Calculated properties

[vdW-DF2] Heusler AlNbNi2: unit cell volume (Z = 4) = 227.7 Å³
[r2SCAN] tetragonal BeRb2O2 (I4/mmm): unit-cell volume = 208.6 Å³, number of formula units Z = 2